BeHgSe2 (space group No. 15) by r2SCAN+rVV10 → ρ 6.52 g cm⁻³, formation energy with respect to competing phases 155 meV per atom, atomisation energy per atom 2.95 eV/atom
AsCl6Na2Rb (space group No. 148) by SevenNet-l3i5+D3(BJ) (machine-learned potential) → average volume per atom 30.1 Å3/atom
CaSc2O4 (space group Pnma), +3% uniaxial strain along [010] by PET-OMAD-S (machine-learned potential) → ΔE vs. the undeformed cell 9.021 meV per atom, applied uniaxial stress (σ > 0 for tension) 8.189 GPa
Ca2EuO8V2 (space group No. 166) by DFT-r2SCAN → electron effective mass mn* (density of states) 2.5 m₀, effective density of states in the conduction band at 300 K 9.9e+19 cm^-3, energy offset of the next same-spin conduction band 0.30 eV, energy separation to the opposite-spin conduction band minimum 0.20 eV, effective hole mass for density of states calculations 33 m₀, effective DOS Nv (T = 300 K) 4.7e+21 cm^-3
FeHf2Rh (space group No. 123) by DFT-r2SCAN → Re(ε) at 633 nm 3.4, imaginary part of the dielectric function at 633 nm 16
ordered Mg0.5Cd0.5O (space group No. 166), electrons in the conduction band by HSE06 + SOC → peak τ-scaled power factor σS²/τ at 300 K 2.1 ×10¹⁰ W/(m K² s), peak τ-scaled power factor σS²/τ at 600 K 5.8 ×10¹⁰ W/(m K² s), peak τ-scaled power factor σS²/τ at 900 K 11 ×10¹⁰ W/(m K² s)
ordered Zr0.5Ti1.5Ge (space group No. 42), +2.4% uniaxial deformation along [100] by DFT-r2SCAN → lattice parameter a 5.290 Å, lattice constant b 9.010 Å, lattice constant c 8.752 Å, ρ 6.053 g cm⁻³, average nearest-neighbor distance ⟨dNN⟩ 2.682 Å, distance from germanium to the closest atom in its first coordination shell 2.645 Å
WMoRh2 (space group Pmm2) by DFT-r2SCAN → principal component of the electric field gradient at the tungsten site -9.79 ×10²¹ V/m², W quadrupolar asymmetry parameter ηQ 0.68, principal component of the electric field gradient at the molybdenum site -6.43 ×10²¹ V/m², Mo quadrupolar asymmetry parameter ηQ 0.24, abs(CQ) for Mo 3.42 MHz, Mo NQR frequency ν_NQR (highest line) 1.01 MHz
F5O7V4 (space group No. 1) by spin-polarised G0W0@HSE06 → onset of empty d states above EC in HSE06-based G0W0 0.00 eV
CdCsSe3Y (space group No. 63), at T = 600 K by r2SCAN+rVV10 → median speed of heat-carrying phonons along the lowest-κ direction 0.88 km/s, median relaxation time of heat-carrying phonons along the lowest-κ direction 5.0 ps
CoFe2Pt2 (space group No. 12) by DFT-r2SCAN → mean atoms-in-molecules (AIM) charge on Fe 0.69 e, mean atoms-in-molecules (AIM) charge on Co 0.30 e, mean atoms-in-molecules (AIM) charge on Pt -0.84 e
Bi3Se6Y (space group No. 11) by r2SCAN+rVV10 → electron effective mass 0.61 m₀
low cristobalite (O2Si) by DFT-r2SCAN → ΔEf -3.02 eV/atom [observed: formation enthalpy = -909 kJ/mol, or -3.14 eV/atom (α-cristobalite, 298 K)]
In2Mn3Ti6Tl (space group No. 65) by DFT-r2SCAN → average volume per atom 16.0 Å3/atom
H3N (space group No. 198) by r2SCAN+rVV10 → E above hull 0.0 meV per atom, atomisation energy per atom 3.32 eV/atom, ρ 0.97 g cm⁻³ [observed: density = 0.81 g/cm³ (solid, 195 K)]
LuCrO4 (space group I41/amd), u: 10.0, double counting: following, kelvin: 600 by r2SCAN+DMFT at 600 K with U = 10 eV, paramagnetic → theoretical paramagnetic-phase band gap from dynamical mean-field theory 0.0 eV, maximum instantaneous local moment along a single axis (DMFT) 1.79 μB
AgAl2Pd8 (space group No. 71) by DFT-r2SCAN → principal component of the electric field gradient at the silver site 1.16 ×10²¹ V/m², Ag quadrupolar asymmetry parameter ηQ 0.41, principal component of the electric field gradient at the aluminum site -0.99 ×10²¹ V/m², Al quadrupolar asymmetry parameter ηQ 0.44, abs(CQ) for Al 3.50 MHz, Al NQR frequency ν_NQR (highest line) 1.01 MHz
NiTaZn (space group No. 189) by DFT-r2SCAN → theoretical Eg (with SOC) 0.00 eV
amorphous Ge40Sb9Te51 by r2SCAN+rVV10 (remark: a learned potential made the glass; its conductivities tend to be high) → minimum thermal conductivity at 300 K (Cahill-Pohl model) 0.30 W/(m K), Cahill–Pohl κ_min in the high-temperature limit 0.30 W/(m K), P-wave velocity VP 2.59 km/s, shear wave speed 1.41 km/s
CsVBr3 (space group P63/mmc), at 300 K by r2SCAN+U+rVV10 → median phonon mean free path for heat conduction 6.0 nm, median heat-carrier speed 1.5 km/s, median τ of heat-carrying phonons 3.5 ps
Ti2Ag (space group I4/mmm), Li substituting for Ag, 1 in 9 by PET-MAD-S 1.6 (machine-learned potential) → energy of substitution 0.46 eV
CsKLiInCl6 (space group P3m1) by DFT-r2SCAN → electron effective mass 0.70 m₀
Y5Ni2Pt (space group I4/mcm) by DFT-r2SCAN → mean Bader atomic volume of yttrium 18.4 Å^3, mean Bader atomic volume of nickel 25.9 Å^3, mean Bader atomic volume of platinum 41.2 Å^3
B6O12SZn4 (space group No. 217) by DFT-r2SCAN → directionally averaged linear thermal expansion coefficient αL at 1000 K 6.1 ×10⁻⁶ K⁻¹, directionally averaged linear thermal expansion coefficient αL at 1300 K 6.4 ×10⁻⁶ K⁻¹
Mg3NiAg2In3 (space group P-62m) by DFT-r2SCAN → unscreened Drude plasma energy 5.58 eV, minimum unscreened plasma energy over polarizations 5.43 eV, energy of the lowest plasmon mode 10.96 eV, plasmonic quality factor −ε1/ε2 at 633 nm 0.22, αs (opaque sample) 28 %, luminous transmittance of a 10 nm thick film 13 %
In2OY4 (space group No. 11) by DFT-r2SCAN → principal component of the electric field gradient at the oxygen site -0.30 ×10²¹ V/m², O quadrupolar asymmetry parameter ηQ 0.22, abs(CQ) for O 0.183 MHz, O NQR frequency ν_NQR (highest line) 0.055 MHz
AsGaIn3Sb3 (space group No. 160), cell parameters taken from In3GaPSb3 by DFT-r2SCAN → lowest optical phonon frequency at Γ (imaginary shown as negative) 28.94 cm-1
Li3O12W2Y3 (space group No. 230) by DFT-r2SCAN → average volume per atom 11.3 Å3/atom
Ga6La4O15 (space group No. 46) by DFT-r2SCAN → number of electrons in occupied 4p states per Ga atom 0.7, band center ε_4p − E_VBM of occupied Ga states -3.30 eV, number of electrons in occupied 2p states per O atom 4.9, band center ε_2p − E_VBM of occupied O states -2.17 eV
CdCl6MnNa2 (space group No. 146) by r2SCAN+U → splitting between the top valence band and the next same-spin band 0.15 eV
Zr3Ni8Zn (space group R3m) by DFT-r2SCAN → closest Ni–Ni contact distance 2.38 Å, nearest-neighbour Ni–Zn distance 2.70 Å, nearest-neighbour Zr–Ni distance 2.71 Å
InGaAl2S6 (space group C2/c) by DFT-r2SCAN → C46 3.8 GPa